Crystal & Symmetry & System & Method & Remark & Result \\
\hline
Hf$_5$Sc$_3$N$_8$ & R-3m & neutral Hf monovacancy ($\mathrm{V_{Hf}}$) (site 2 of 3), calculated in a cell of 32 atoms & HSE & - & average DOS within approximately ±0.4 eV of the Fermi level 0.169 states/eV per atom \\
alpha-quartz SiO$_2$ & P3$_2$21 & defect pair of an O monovacancy and an O monovacancy ($\mathrm{V_{O}}$–$\mathrm{V_{O}}$) & r²SCAN & at or just beyond a band edge in HSE06 & charge-state transition level (2-/-) referenced to the VBM 7.06 eV \\